First-principles data

With SCAN, we obtain for pyrite-type IrO2 a cell volume of 116.1 Å³ and a number of formula units Z of 4.